First-principles data

Calculations on B1 BaS (+1% biaxial strain parallel to (001)) with GLLB-SC (remark: doubtful) yield a CBM effective mass of 0.46 m_e. Calculations on CrMnO₄Ti (P4₁) with r2SCAN+U yield a magnetization M of 0.43 Bohr magnetons per atom.